TiFe [Pm-3m] / vdW-DF2 / bulk modulus: 174 GPa
HfMnFe₄ [F-43m] / DFT (r2SCAN) / bulk modulus: 136 GPa
rock-salt SrSe [Fm-3m] / PBEsol, Reuss's bound at 300 K, on the crystal relaxed again in that / bulk modulus: 43 GPa; vs lab value: bulk modulus 45 GPa
Ca₂Au₄InAl₃ [P-4m2] / DFT (r2SCAN) / bulk modulus: 85 GPa